DFT-HSE06 gives CoBaSiO₆ (P312, No. 149) (remark: not the ground state) a unit-cell volume (Z = 1) of 115.0 Å³.
vdW-DF3-opt1 gives Cd₂RbBO₃Cl₂ (R32, No. 155) a unit cell volume (hexagonal axes) of 661.9 Å³, a number of formula units Z of 3 and a volume per atom of 24.51 Å³.
DFT-HSE06 gives AlMo₂Nb₃ (P4/mmm, No. 123) a volume of the unit cell (6 atoms) of 99.67 Å³.
AM05 gives NiAs-type MgTe (P63/mmc) a cell volume V of 103.6 Å³ and a number of atoms in the cell of 4.
DFT-PBEsol gives MoZr₂Si₂ (P4/mbm, No. 127) a unit cell volume of 167.6 Å³ and a number of formula units Z of 2.
r²SCAN+rVV10 predicts that AlKAs₂ (Fmmm, No. 69) has a unit cell volume (Z = 8) of 867.8 Å³ and a volume per atom of 27.12 Å³.
rigid-ion Morse (force field) predicts that CaZrO3 (R-3c) has a conventional cell volume (hexagonal axes, Z = 6) of 397.7 Å³.
r²SCAN+rVV10 gives Sr₂CrB₂O₆ (C2/m, No. 12) a cell volume V of 259.8 Å³, a number of formula units Z of 2 and a volume per atom of 11.81 Å³.
DFT (LDA) predicts that RhSc₂Mg (P4/mmm, No. 123) has a unit cell volume (Z = 1) of 75.77 Å³.
rVV10 gives Be (P6₃/mmc, No. 194) a conventional cell volume of 15.64 Å³, a number of atoms in the cell of 2 and a volume per atom of 7.822 Å³.
DFT-PBE predicts that Fe3ZnC (Pm-3m) has a volume of the unit cell (Z = 1) of 53.45 Å³ and a volume per atom of 10.69 Å³.
PET-OMat-S (machine-learned potential) gives Ge₂ZrNbO₆ (Pmm2, No. 25) a cell volume of 142.4 Å³, a number of formula units Z of 1 and a volume per atom of 14.24 Å³.
r²SCAN+D3(BJ)+SOC gives C₃F₃BrN₂S₃ (P2₁/m, No. 11) a volume of the conventional unit cell (24 atoms) of 438.3 Å³ and a volume per atom of 18.26 Å³.
r²SCAN+rVV10 gives TlNaS₂ (R3̄m, No. 166) a cell volume (hexagonal axes) of 261.8 Å³ and a number of atoms in the cell of 12.
r²SCAN+U+rVV10 gives CuCa₂O₃ (Immm, No. 71) a conventional cell volume (12 atoms) of 147.5 Å³.
BEEF-vdW predicts that SrO₂ (C2/c, No. 15) has a unit cell volume (Z = 4) of 191.3 Å³.